Simulation summary

r2SCAN+U shifted to the HSE06 gap predicts that LiCo(SO4)(OH) (P21/c) has a direct absorption onset at α = 1 μm⁻¹ of 4.81 eV, a theoretical onset–gap separation (E_onset − E_gap) of 0.02 eV, a direct absorption onset at α = 10 μm⁻¹ of 7.29 eV, an α_dir(589 nm) of 0.00 per μm and a limiting efficiency of a 0.5-micrometre-thick solar cell based on the direct absorption spectrum of 0.0 %.